Calculated properties

At the HSE06 level, a vacancy of In next to a vacancy of P in zinc-blende InP (F-43m) shows a metastable (1−/0) charge transition level above the VBM of 1.23 eV, a metastable (1−/0) charge transition level below the CBM of 0.12 eV, a metastable (2−/1−) charge transition level above the VBM of 0.72 eV and a metastable (2−/1−) charge transition level below the CBM of 0.63 eV.
According to r2SCAN+rVV10, SnF4 (001) covered by In (101) (remark: this method failed a lab check: work of separation) has a work of separation per unit area of 0.51 J/m^2.